Simulation summary

Calculations on tetragonal MgFe(SeO4)2 [I-4m2] with r2SCAN+U and HSE06 (remark: signs depend on the cell's orientation) yield a piezoelectric charge constant (d15) of -8.5 pC/N and a piezoelectric charge constant (d31) of -0.7 pC/N.